compound & symmetry & method & unit-cell volume [Å³] & number of atoms in the cell \\
\hline
Pt3Ni3Sn2 & P-4m2, #115 & PET-MAD-S 1.6 (machine-learned potential) & 116.7 & 8 \\